Computed values

Task: estimate the DFT (r2SCAN) result for Al₉Rh₃Sc₂ (C2/c).
Answer: bare plasma frequency ω_pl 3.24 eV, Fermi velocity v_F (rms) 4.36 ×10⁵ m/s, ρ·λ 21.8 ×10⁻¹⁶ Ω m², minimum plasma energy ħω_p 2.28 eV, ħω_p (max) 3.72 eV and ρλ along the most favorable axis 17.4 ×10⁻¹⁶ Ω m²

Q: What does DFT (LDA) give for Mo₃Cr (Fm-3m) (at 5 GPa)?
A: The average volume per atom is 14 Å³ per atom.

Task: estimate the LDA+SOC result for Fe₂Sb₂O₇ (C2/m) (remark: not the ground state).
Answer: density of states within about 0.4 eV of the Fermi energy 0.504 states/eV per atom, maximum site-projected spin moment 3.646 μ_B and largest absolute orbital contribution to an atom's magnetic moment 0.063 μ_B

Q: What does SevenNet-0+D3(BJ) (machine-learned potential) give for Zn2Hg2SSe3 (P-421m) (remark: without LO-TO splitting)?
A: The highest Γ-point phonon frequency is 266 cm-1.

Q: What does DFT (r2SCAN) give for Mo₅Ta (P4/mmm)?
A: The optical reflectivity R at 450 nm is 59 %, the optical reflectivity R at 550 nm is 58 %, the optical reflectivity R at 633 nm is 58 % and the optical reflectivity R at 650 nm is 59 %.

Q: What does HSE06 with spin–orbit coupling give for BaSe₂S (P-42₁m)?
A: The conductivity-to-relaxation-time ratio (undoped, a direction, 900 K) is 0.00011 ×10¹⁸ per Ω m s and the σ_cc/τ at zero doping and T = 900 K is 5.4e-05 ×10¹⁸ per Ω m s.

Task: estimate the DFT-PBEsol result for SnSrRb₂Te₄ (I-42m).
Answer: effective mass of electrons 0.36 m₀

Task: estimate the DFT (r2SCAN) result for SnZnCa₂O₅ (Cmc2₁).
Answer: conduction-band density-of-states effective mass 0.33 m₀, effective density of states for electrons at T = 300 K 4.8e+18 cm^-3, ΔE to next CB 1.26 eV, hole mass 3.4 m₀, m_dh* 5.1 m₀ and N_v at 300 K 2.9e+20 cm^-3